Calculated properties

DFT-HSE06 predicts that NaNi₂S₃ (#164) has a computed band gap of 0.97 eV.

DFT-r2SCAN gives BaAuGa2 (R-3m) an interband ε2 (0.5 eV) of 50, an interband ε2 (0.75 eV) of 36, an interband ε2 (1 eV) of 24, an interband ε2 (1.25 eV) of 18, an interband ε2 (1.5 eV) of 12 and an interband ε2 (2 eV) of 7.8.

DFT-PBEsol predicts that a Ta_Zr center (next to 6 Cu and 6 P) in Zr₃Fe₂Cu₂P₄ (#164) (1 out of 9) has a substitution energy of 2.12 eV.

r2SCAN shifted to the HSE06 gap predicts that wurtzite BeO (P63mc) has an onset of direct absorption at 1 per μm of 9.60 eV, a computed onset above band gap of 0.02 eV, an onset of direct absorption at 10 per μm of 9.95 eV, a direct absorption at 589 nm of 0.00 per μm and an efficiency of an ideal solar cell 0.5 μm thick by direct absorption of 0.0 %.